DFT results

| Compound | Symmetry | Case | Functional | Remark | Result |
|---|---|---|---|---|---|
| amorphous hafnium-silicon-oxygen (16.7 at.% Hf, 16.7 at.% Si and 66.7 at.% O) | - | phosphorus-for-hafnium substitution (PHf), arithmetic mean over sites | HSE06 | this method failed its lab check; a learned potential made the glass | (+/0) charge transition level above the VBM 4.77 eV; (+/0) charge transition level below the CBM 1.17 eV; (0/−) charge transition level above the VBM 2.74 eV; (0/−) charge transition level below the CBM 3.20 eV; (+/−) charge transition level above the VBM 3.75 eV; (+/−) charge transition level below the CBM 2.19 eV |
| tetragonal Cs2TeCl2Br4 | I4/mmm | fixed Rb2TeCl2Br4 cell | HSE06 | - | lowest optical phonon frequency at Γ (imaginary shown as negative) 22.89 cm^-1 |
| hexagonal YSc2Al6 | P6/mmm | - | PBEsol | - | enthalpy of formation -0.47 eV atom⁻¹ |
| monoclinic RbNpSnTe3 | P21/m | - | HSE06 | - | theoretical VBM–CBM gap 1.15 eV |
| Rb2WS4 | Pnma | (101) surface, ending in Rb over 2 S and S | r2SCAN+rVV10 | - | offset of occupied surface levels above the VB edge 0.19 eV; tensile surface stress τ averaged over in-plane directions 0.0 N/m |
| triclinic C32H22Cd2N6O14 | P-1 | - | r2SCAN+rVV10 | - | number of electrons in occupied 4d states per Cd atom 10; mean energy of the filled cadmium 4d states measured from the valence band edge -5.91 eV; number of electrons in occupied 2p states per C atom 2.6; mean energy of the filled carbon 2p states measured from the valence band edge -4.99 eV; number of electrons in occupied 2p states per O atom 4.6; mean energy of the filled oxygen 2p states measured from the valence band edge -2.94 eV |
| orthorhombic V3Rh2Ir | Cmmm | - | r²SCAN | - | ρλ along the worst axis 11.8 ×10⁻¹⁶ Ω m² |
| tetragonal Ag2InAlTe4 | I-4 | neutral tellurium monovacancy (VTe), in the tellurium-rich limit | r2SCAN+rVV10 | - | formation enthalpy 2.44 eV |